Calculated properties

Crystal & Symmetry & Method & Conventional cell volume (8 atoms) [Å³] \\
\hline
Ti$_{2}$ZrC & P6$_{3}$/mmc & PET-OMAD-S (machine-learned potential) & 121.7 \\